- Ba2Fe3O8 (P-1): r2SCAN+U volume of the conventional unit cell 182.8 Å³, number of formula units Z 1, volume per atom 14.06 Å³
- SmCrO3 (Pnma): rev-vdW-DF2 unit-cell volume (20 atoms) 225.2 Å³
- Ge (P42/mnm): DFT-LDA unit cell volume (12 atoms) 302.2 Å³, volume per atom 25.19 Å³
- TaRuAgCu (Pmmm): HISS volume of the unit cell 59.12 Å³, number of atoms in the cell 4
- BaAl2Hf2O8 (P-3): GGA-PBEsol unit cell volume (13 atoms) 225.9 Å³
- Pt2Si3 (P63/mmc): r²SCAN unit cell volume 159.0 Å³, number of formula units Z 2
- ordered Al1.5Ga0.5CO (Fmm2): HISS unit-cell volume 358.8 Å³, number of atoms in the cell 32
- Al2PSb (P3m1): PBEsol+D3 unit cell volume (4 atoms) 98.20 Å³
- Sn3Ge3Si2 (P3m1): GGA-PBEsol volume of the unit cell 209.2 Å³, number of formula units Z 1
- Ir4In4AlB (C2/m): DFT-LDA cell volume (20 atoms) 326.3 Å³, volume per atom 16.32 Å³
- Y2Bi12PtRuO24 (P1): r²SCAN unit-cell volume (40 atoms) 685.6 Å³
- BaSnGeH (P4/nmm): r2SCAN+rVV10 unit cell volume 190.9 Å³, number of atoms in the cell 8